[r2SCAN+rVV10] VRh3(110) [Pm-3m] on a CaSnO3(010) [Pnma] substrate, lattice match 2 (remark: this method failed a lab check: work of separation): work of separation = 2.92 J/m²
[r2SCAN+U] columbite MnNb2O6: calculated band gap = 2.74 eV